Simulation summary

| compound | symmetry | functional | remark | heat of formation [eV per atom] |
|---|---|---|---|---|
| cubic perovskite BaNpO3 | - | DFT (r2SCAN) | - | -3.39 |
| GaAl2Sb3 | Immm, No. 71 | PET-OMAD-S (machine-learned potential) | - | 0.04 |
| AgAu5 | Amm2, No. 38 | DFT (r2SCAN) | - | -0.03 |
| CaSnN2 | I-42d | PET-OMat-S (machine-learned potential) | doubtful: it relaxed to a cell whose proportions differ from the given one's by over 8% | -0.46 |